Simulation summary

lisitsynite (KSi2BO6) | r2SCAN meta-GGA | Kurtz–Perry effective second-harmonic generation coefficient d_KP 0.12 pm/V | maximum second-order NLO coefficient d for co-polarized fundamental and SH waves 0.17 pm/V | Miller's rule coefficient Δ 0.040 pm/V